Computed values

Task: estimate the r2SCAN result for neodymium niobate (C2/c) (at 600 K).
Answer: frequency ω at which the normalized cumulative κ$_L$ reaches 50% 75 cm^-1 and frequency ω at which the normalized cumulative κ$_L$ reaches 90% 387 cm^-1

Task: estimate the LDA result for a neutral missing gallium atom (v$_{\mathrm{Ga}}$) in GaPtRh$_2$Sc$_4$ (R-3m) (32-atom cell).
Answer: DOS within ~0.4 eV of E$_F$ 0.596 states/eV per atom